DFT results

LiTi$_2$(PO$_4$)$_3$ (lithium titanium phosphate) (space group R-3c) by r2SCAN → √⟨u²⟩ per Cartesian component for Li at 0 K 0.137 Å, √⟨u²⟩ per Cartesian component for Ti at 0 K 0.039 Å, √⟨u²⟩ per Cartesian component for P at 0 K 0.039 Å, √⟨u²⟩ per Cartesian component for O at 0 K 0.060 Å
PtGa2O5 (space group C2/m), temperature: 300, mass of: Pt, mass: 70.0 by Boltzmann equation in r2SCAN, with Pt's mass set to 70 → orientation-averaged phonon thermal conductivity at room temperature from the Boltzmann transport equation using r²SCAN and a modified mass for one element 16.55 W/mK, lattice thermal conductivity along the most conductive direction at room temperature (BTE, r2SCAN, atomic mass of one element changed) 27.60 W/mK, lattice thermal conductivity along the least conductive direction at room temperature (BTE, r2SCAN, one element's atomic mass modified) 7.67 W/mK, κ$_{lat}$ anisotropy ratio (max/min) at room temperature from the r2SCAN phonon BTE with mass substitution on a single element 3.60, isotopically pure average lattice thermal conductivity at room temperature (r2SCAN, BTE, one element's mass changed) 16.68 W/mK, average frequency-normalised phonon broadening at room temperature from Boltzmann transport in r2SCAN with a modified mass for one element 1.11 %
CsRbI$_2$ (cesium rubidium iodide) (space group P4/mmm) by PBEsol → Voigt–Reuss–Hill shear modulus 7.60 GPa, polycrystalline Young's modulus (Hill) 19.14 GPa, elastic constant C$_{11}$ 26.98 GPa, elastic constant C$_{12}$ 6.03 GPa, elastic constant C$_{13}$ 6.29 GPa
intermetallic TaW$_3$ (space group P4/mmm) by PBEsol with spin–orbit coupling → highest phonon energy ħω_max 27 meV
LaTa$_7$O$_{19}$ (lanthanum heptatantalate) (space group P-6c2) by r2SCAN (remark: signs depend on the cell's orientation) → r$_{22}$^el 0.07 pm/V
tetragonal silver tantalate by r2SCAN → number of 4d electrons per silver atom in filled states 9.9, occupied Ag 4d band centre relative to the VBM -1.50 eV, number of 5d electrons per tantalum atom in filled states 2.3, occupied Ta 5d band centre relative to the VBM -4.76 eV, number of 2p electrons per oxygen atom in filled states 4.9, occupied O 2p band centre relative to the VBM -3.31 eV
Ba$_3$In(BO$_3$)$_3$ (space group R-3) by r2SCAN → number of 5p electrons per barium atom in filled states 5.9, occupied Ba 5p band centre relative to the VBM -10.48 eV, number of 5s electrons per indium atom in filled states 0.5, occupied In 5s band centre relative to the VBM -5.62 eV, number of 5p electrons per indium atom in filled states 0.8, occupied In 5p band centre relative to the VBM -4.14 eV
SrMgCo$_2$Ge$_2$ (strontium magnesium cobalt germanide) (space group P-3m1) by r2SCAN → average Bader charge of Sr 1.38 e, average Bader charge of Mg 1.60 e, average Bader charge of Co -0.52 e, average Bader charge of Ge -0.96 e